Computed values

- Y2Mo3O12 (#113), Y_i center: r²SCAN with HSE06 band edges transition level above valence band (+3/+2) 3.56 eV, transition level below conduction band (+3/+2) 1.47 eV, transition level above valence band (+2/+1) 4.29 eV, transition level below conduction band (+2/+1) 0.73 eV, transition level above valence band (+1/0) 4.35 eV, transition level below conduction band (+1/0) 0.67 eV
- SrCa2O3 (P-3m1), La on Ca's site: r²SCAN with HSE06 band edges (remark: further charges may be stable) transition level above valence band (+1/0) 4.97 eV, transition level below conduction band (+1/0) 0.03 eV
- LaY7O12 (C2/c), Mg on La's site: HSE06 transition level above valence band (+1/-1) 0.90 eV, transition level below conduction band (+1/-1) 4.67 eV
- antiperovskite Ca3SnO (Pm-3m), Ni on Ca's site: r²SCAN with HSE06 band edges (remark: further charges may be stable) transition level above valence band (-1/-2) 0.02 eV, transition level below conduction band (-1/-2) 0.35 eV
- InGaZnO4 (#10), W_In–Mg_Zn center, ordered arrangement of the alloy atoms: PBE0 (remark: Mg_Zn–W_In(+3) may not be converged) transition level above valence band (+3/+2) 2.43 eV
- CaGa2S4 (#70), F_S center, Wyckoff site 32h, x = 0.0, y = 0.34, z = 0.5: HSE06 transition level above valence band (+1/-1) 2.52 eV, transition level below conduction band (+1/-1) 1.43 eV
- BaSb2O6 (#162), V_O center: DD-RSH-CAM (remark: further charges may be stable) transition level above valence band (+2/0) 4.34 eV, transition level below conduction band (+2/0) 2.46 eV, transition level above valence band (0/-1) 6.13 eV, transition level above valence band (-1/-2) 6.39 eV
- MgCd4Se5 (I-4), V on Mg's site: r²SCAN+rVV10 with HSE06 band edges transition level above valence band (+2/+1) 0.05 eV, transition level below conduction band (+2/+1) 1.89 eV, transition level above valence band (+1/0) 1.64 eV, transition level below conduction band (+1/0) 0.30 eV
- KGeH3 (#11), K_i center: HSE06 transition level above valence band (+1/0) 2.93 eV, transition level below conduction band (+1/0) 0.18 eV
- Nd(IO3)3 (#14), V_O center, crystallographic site 4e, x/a = 0.33, y/b = 0.59, z/c = 0.88: DD-RSH-CAM (remark: 4f levels left out) transition level above valence band (+2/+1) 2.46 eV, transition level below conduction band (+2/+1) 3.85 eV, transition level above valence band (+1/0) 2.51 eV, transition level below conduction band (+1/0) 3.80 eV
- rhombohedral YOF, Ru_i center: r²SCAN with HSE06 band edges transition level above valence band (+1/0) 4.59 eV, transition level below conduction band (+1/0) 2.05 eV, transition level above valence band (0/-1) 5.90 eV, transition level below conduction band (0/-1) 0.75 eV, transition level above valence band (-1/-2) 5.96 eV, transition level below conduction band (-1/-2) 0.68 eV
- rutile TiO2 (#136), Na_i center: HSE06 (remark: further charges may be stable) transition level above valence band (+1/0) 3.11 eV, transition level below conduction band (+1/0) 0.30 eV
- KInBr4 (#52), Ni_In center: HSE06 (remark: further charges may be stable) transition level above valence band (0/-1) 1.71 eV, transition level below conduction band (0/-1) 2.39 eV
- Bi2Te3 (C2/m), Te on Bi's site, site 4i at 0.23 0 0.69: r²SCAN+rVV10 with HSE06 band edges transition level above valence band (+1/0) 0.54 eV, transition level below conduction band (+1/0) 0.00 eV
- CdAl4Sb4S (#160), N_S center: HSE06 transition level above valence band (0/-1) 0.05 eV, transition level below conduction band (0/-1) 1.29 eV
- Ag2BeSiS4 (#82), N_S center: r²SCAN with HSE06 band edges (remark: further charges may be stable) transition level above valence band (0/-1) 0.62 eV, transition level below conduction band (0/-1) 2.76 eV
- C-type Y2O3, As_Y center, 8a position with (x, y, z) = (0, 0, 0): r²SCAN with HSE06 band edges transition level above valence band (+2/0) 2.49 eV, transition level below conduction band (+2/0) 3.17 eV, transition level above valence band (0/-2) 4.38 eV, transition level below conduction band (0/-2) 1.28 eV
- CdO (Fm-3m), interstitial Li: HSE06 transition level above valence band (+1/0) 0.90 eV, transition level below conduction band (+1/0) 0.00 eV
- Ruddlesden–Popper Ba3Sn2O7, O_i center: HSE06 transition level above valence band (+1/0) 0.81 eV, transition level below conduction band (+1/0) 2.73 eV, transition level above valence band (0/-2) 2.80 eV, transition level below conduction band (0/-2) 0.74 eV
- IrP3O9 (P-1), N on O's site, site 2i at 0.48 0.17 0.23: r²SCAN with HSE06 band edges (remark: further charges may be stable) transition level above valence band (0/-1) 1.61 eV, transition level below conduction band (0/-1) 2.63 eV
- Sr2MgBiSb (#36), O_Bi center: HSE06 transition level above valence band (+1/0) 0.89 eV, transition level below conduction band (+1/0) 0.29 eV, transition level above valence band (0/-1) 1.17 eV, transition level below conduction band (0/-1) 0.00 eV
- β-Si3N4 (#176), O_N–C_N center: PBE0 transition level above valence band (+2/+1) 1.04 eV, transition level above valence band (+1/0) 1.59 eV
- Li2MgSi (#215), Mg_Li center, 3d site at (0.5, 0, 0): HSE06 (remark: further charges may be stable) transition level above valence band (+1/0) 0.48 eV, transition level below conduction band (+1/0) 0.02 eV
- cubic GaAs, Pb_Ga center: DD-RSH-CAM transition level above valence band (+1/0) 1.43 eV, transition level below conduction band (+1/0) 0.10 eV [measured: GaAs (F-43m): defect level below the conduction band = 5.752 meV (for Pb, donor, Ga site), defect level below the conduction band = 0.00577 eV (for Pb, donor)]